Computed values

UIr$_2$Ge$_2$ [P4/nmm, No. 129] by r²SCAN → energy above hull 0.0 meV/atom, cohesive energy 6.14 eV/atom, states at Fermi level 0.65 per eV per atom, unenhanced Sommerfeld coefficient 7.65 mJ/(mol K²), density 14.21 g/cm³, formation energy with spin-orbit coupling -0.639 eV/atom